DFT results

Crystal, Symmetry, Theory, Result
BiYO4, P2_1/c, r2SCAN, √⟨u²⟩ per Cartesian component for Y at 0 K 0.036 angstrom; √⟨u²⟩ per Cartesian component for Bi at 0 K 0.027 angstrom; √⟨u²⟩ per Cartesian component for O at 0 K 0.058 angstrom
MgCsBr3, P6_3/mmc, r2SCAN+rVV10, √⟨u²⟩ per Cartesian component for Cs at 0 K 0.054 angstrom; √⟨u²⟩ per Cartesian component for Mg at 0 K 0.062 angstrom; √⟨u²⟩ per Cartesian component for Br at 0 K 0.052 angstrom